VAlInCl6 in P-31c / r2SCAN+U+rVV10 / conduction-band density-of-states effective mass: 2.7 m0 / conduction band effective density of states Nc at 300 K: 1.1e+20 per cm³ / ΔE to next CB (same spin): 0.00 eV / hole mass: 16 m0 / m*_DOS,h: 11 m0 / 300 K effective density of valence-band states NV: 9.7e+20 per cm³
cubic La2Hf2O7(110) on top of cubic ThO2(110) / r2SCAN+rVV10 / work of separation: 1.65 J m⁻² / shortest nearest-neighbour distance across the interface: 2.08 Å / interface dipole (ID): 0.64 eV
K0.5Na0.5NbO3–Na0.5Ag0.5TaO3 heterointerface, pseudomorphic on SrTiO3(001) / a dielectric-dependent hybrid+SOC (remark: this method failed a lab check: barrier for electrons) / electron barrier from the first layer into the second layer: 0.842 eV
BiAsO4 in P21/c / r²SCAN (remark: without LO-TO splitting) / ω_max(Γ): 846 1/cm
C18H26N4NiO4 in P-1 / r2SCAN+rVV10 / distance between the nearest hydrogen and carbon atoms: 1.08 Å / distance between the nearest carbon and oxygen atoms: 1.26 Å / distance between the nearest nitrogen and carbon atoms: 1.35 Å / distance between the nearest nitrogen and nickel atoms: 2.06 Å
InZnZr6 in P4/mmm / r²SCAN / B0: 98 GPa
LiHoSe2 in R-3m / an optimally tuned hybrid (remark: 4f levels left out) / computed bandgap energy: 2.88 eV
Zr7Hf2Sc in Immm / r²SCAN / Hf quadrupolar coupling constant CQ (absolute value): 726 MHz / highest zero-field quadrupole resonance frequency of the Hf nuclei: 142 MHz
Y2ZrO5 in Pnma / HSE06 / computed minimum direct band gap: 4.70 eV / computed band gap with SOC: 4.69 eV
AlAuAgMg in F-43m / r²SCAN / Bader partial charge averaged over Mg sites: 1.63 e / Bader partial charge averaged over Ag sites: -0.85 e / Bader partial charge averaged over Au sites: -2.04 e / Bader partial charge averaged over Al sites: 1.26 e
Al3Ni4Nb2Ge3 in I4/mmm, under 10 GPa pressure / r²SCAN / minimum optical phonon frequency ω_min at the Γ point (imaginary modes negative): 101.3 1/cm
ZnNi2HfSb2 in I-42d / r²SCAN / Ni quadrupolar coupling constant CQ (absolute value): 3.42 MHz / highest zero-field quadrupole resonance frequency of the Ni nuclei: 1.89 MHz / EFG Vzz (Zn): 0.22 ×10²¹ V/m² / η of the EFG at Zn: 0.00 / Zn quadrupolar coupling constant CQ (absolute value): 0.653 MHz / highest zero-field quadrupole resonance frequency of the Zn nuclei: 0.196 MHz
SnZrSe2S2 in Pmn21 / r2SCAN+rVV10 / stiffness coefficient c11: 135 GPa / stiffness coefficient c12: 25.5 GPa / stiffness coefficient c13: 11.0 GPa / stiffness coefficient c22: 96.8 GPa / stiffness coefficient c23: 12.2 GPa / stiffness coefficient c33: 29.5 GPa
Li3Sr2C6O6N6F in P63/m / r²SCAN / ε∞: 3.02 / ε0 − ε∞: 5.42 / refractive index n: 1.74 / birefringence Δn: 0.255 / normal-incidence reflectance below the band gap: 0.073 / electronic polarizability αe: 23.7 Å³ per formula unit
MgTa2(P2O7)3 in P21/c / r2SCAN shifted to the HSE06 gap / refractive index n along [100] at λ = 589 nm: 1.69 / refractive index nb at 589 nm: 1.70 / refractive index at 589 nm normal to the ab plane: 1.73
Sc2FeSi2 in Immm / vdW-DF-cx (remark: doubtful: it includes the strain energy of another functional's geometry) / E_f: -0.77 eV per atom
W4VGe3 in I4/mcm, -0.75% isotropic strain within the (001) plane / SevenNet-0 (machine-learned potential) / atomic volume: 15.0 A^3/atom
KMnS2O8 in C2/m / r2SCAN+U shifted to the HSE06 gap / zero-frequency electronic refractive index: 1.68 / ε∞: 2.84 / refractive index at a wavelength of 589 nm: 1.73 / static electronic birefringence: 0.160 / 589 nm birefringence: 0.213 / Abbe's number: 15
WNa5O4N in Cmc21 / r²SCAN / powder d_eff: 1.03 pm/V / maximum SHG coefficient d for parallel pump and harmonic polarizations: 1.65 pm/V / nonlinear optical Miller delta δM: 0.129 pm/V
Ga2Pt4Ca3Sr in C2 / MACE-MPA-0 (machine-learned potential) / G_Hill: 34.19 GPa / Young's modulus (Voigt–Reuss–Hill average): 88.36 GPa / ω_max(Γ) of the simulation cell: 195.4 1/cm / mixing enthalpy with respect to Immm Ca2Pt2Ga and Immm Sr2Pt2Ga: 7.574 meV per atom / ν_VRH: 0.292 / longitudinal sound velocity vl (polycrystalline): 3.720 km/s
AlGdCO in R-3m / r²SCAN / effective mass of holes in the a–b plane: 0.36 m0 / effective mass of holes in the c direction: 37 m0
perovskite calcium zirconium sulfide in Pnma, native Zr interstitial / r2SCAN with HSE06 band edges (remark: further charges may be stable) / no. of unpaired e⁻ (charge +4): 0.00 / no. of unpaired e⁻ (charge +3): 1 / no. of unpaired e⁻ (charge +1): 1
hexagonal zinc metatitanate / DD-r2SCANH with spin-orbit coupling / computed bandgap energy: 5.25 eV [experiment: band gap = 3.1 eV]
In5Sb in Amm2 / r²SCAN / width of the energy range where the principal components of Re ε differ in sign: 0.00 eV / mean imaginary part of the interband dielectric function from 800 to 2500 nm: 94